| Formula | Space group | Method | Remark | Bulk/shear modulus ratio | Compressional wave velocity [km/s] | Transverse wave speed c_T [km/s] | Average speed of sound [km/s] | T_Debye [K] | Minimum lattice thermal conductivity [W/(m·K)] |
|---|---|---|---|---|---|---|---|---|---|
| perovskite samarium manganite | - | r²SCAN+U | - | 2.18 | 6.09 | 3.25 | 3.63 | 475 | 1.4 |
| SrCu2In | R-3m | DFT-r2SCAN | metallic, and in good metals electrons carry most of the heat | 2.20 | 3.77 | 2.01 | 2.24 | 234 | 0.53 |
| Ca3YSe4 | Cmmm | r²SCAN+rVV10 | metallic, and in good metals electrons carry most of the heat | 1.49 | 5.16 | 3.07 | 3.40 | 346 | 0.74 |
| Pd7InP2 | I4/mmm | DFT-r2SCAN | metallic, and in good metals electrons carry most of the heat | 3.46 | 4.84 | 2.21 | 2.49 | 298 | 0.83 |
| SrCa2Pt9 | R-3m | DFT-r2SCAN | metallic, and in good metals electrons carry most of the heat | 2.43 | 4.18 | 2.15 | 2.41 | 271 | 0.67 |
| Y2W2O9 | P2_1/c | DFT-r2SCAN | - | 2.31 | 5.47 | 2.86 | 3.20 | 415 | 1.2 |
| Sr2ZnSi | Amm2 | DFT-r2SCAN | metallic, and in good metals electrons carry most of the heat | 1.46 | 4.24 | 2.54 | 2.81 | 270 | 0.54 |
| Ti5NbNi4 | P4/mmm | DFT-r2SCAN | metallic, and in good metals electrons carry most of the heat | 3.36 | 5.80 | 2.68 | 3.02 | 370 | 1.1 |
| CuV3O8 | P-1 | DFT-r2SCAN | - | 1.52 | 5.37 | 3.18 | 3.53 | 452 | 1.2 |
| Sc3Co2NiSn3 | P-62m | DFT-r2SCAN | metallic, and in good metals electrons carry most of the heat | 1.76 | 5.24 | 2.98 | 3.31 | 380 | 0.93 |
| CuCd2GaTe4 | I-42m | r²SCAN+rVV10 | - | 2.63 | 3.54 | 1.78 | 2.00 | 190 | 0.40 |
| Ba2Ca2Ni3C5 | C2/m | DFT-r2SCAN | metallic, and in good metals electrons carry most of the heat | 2.93 | 4.77 | 2.31 | 2.60 | 295 | 0.76 |
| ordered MgTe0.25Se0.75 | R3m | r²SCAN+rVV10 | - | 2.93 | 4.44 | 2.15 | 2.42 | 238 | 0.53 |
| CoTiTeO6 | P-31c | r²SCAN+U | - | 2.26 | 6.48 | 3.42 | 3.82 | 509 | 1.5 |
| Sc5Ni4Rh | P4/mmm | DFT-r2SCAN | metallic, and in good metals electrons carry most of the heat | 2.35 | 5.71 | 2.97 | 3.33 | 395 | 1.0 |
| FeSc2SnO6 | P1 | r²SCAN+U | - | 2.61 | 7.26 | 3.66 | 4.10 | 537 | 1.6 |
| Sr2LaCu3O7 | Pmmm | DFT-r2SCAN | metallic, and in good metals electrons carry most of the heat | 2.41 | 5.84 | 3.02 | 3.38 | 428 | 1.2 |
| DyFeSi | P4/nmm | DFT-r2SCAN | metallic, and in good metals electrons carry most of the heat | 1.92 | 4.61 | 2.55 | 2.84 | 323 | 0.79 |
| Cr2Ga | I4/mmm | DFT-r2SCAN | metallic, and in good metals electrons carry most of the heat | 1.03 | 5.65 | 3.67 | 4.03 | 503 | 1.3 |
| CrPd5Au2 | I4/mmm | DFT-r2SCAN | metallic, and in good metals electrons carry most of the heat | 3.27 | 4.27 | 1.99 | 2.24 | 268 | 0.74 |
| Ca3Cu2Al4 | C2/m | DFT-r2SCAN | metallic, and in good metals electrons carry most of the heat | 2.24 | 5.30 | 2.81 | 3.14 | 334 | 0.78 |
| Fe6CN2 | C2/m | DFT-r2SCAN | metallic, and in good metals electrons carry most of the heat | 1.79 | 6.39 | 3.62 | 4.02 | 556 | 1.6 |
| Ti3Pd3Ge2Si | P-62m | DFT-r2SCAN | metallic, and in good metals electrons carry most of the heat | 2.21 | 5.92 | 3.15 | 3.52 | 423 | 1.1 |
| C10H7N5O2 | Cc | r²SCAN+rVV10 | - | 2.15 | 3.75 | 2.01 | 2.25 | 309 | 0.93 |
| BaGaAsF | P4/nmm | DFT-r2SCAN | metallic, and in good metals electrons carry most of the heat | 3.06 | 3.48 | 1.66 | 1.87 | 197 | 0.48 |
| calcium tetrahydroborate | P4_2/m | DFT-r2SCAN | - | 1.76 | 5.45 | 3.09 | 3.44 | 494 | 1.5 |
| FeNi3Pt | P-1 | DFT-r2SCAN | metallic, and in good metals electrons carry most of the heat | 2.55 | 5.23 | 2.65 | 2.97 | 388 | 1.1 |
| KLiCrO4 | Pna2_1 | DFT-r2SCAN | - | 1.84 | 4.52 | 2.54 | 2.82 | 343 | 0.89 |
| LiCa3SbO6 | R-3c | DFT-r2SCAN | - | 1.76 | 6.48 | 3.68 | 4.09 | 525 | 1.4 |
| Pt5AgZn4 | P4/mmm | DFT-r2SCAN | metallic, and in good metals electrons carry most of the heat | 3.01 | 4.23 | 2.03 | 2.28 | 278 | 0.77 |
| SrPt3Si2 | P6/mmm | DFT-r2SCAN | metallic, and in good metals electrons carry most of the heat | 3.74 | 4.23 | 1.88 | 2.12 | 242 | 0.66 |
| ordered CaNi2As1.5P0.5 | P-4m2 | DFT-r2SCAN | metallic, and in good metals electrons carry most of the heat | 2.67 | 5.29 | 2.64 | 2.96 | 352 | 0.94 |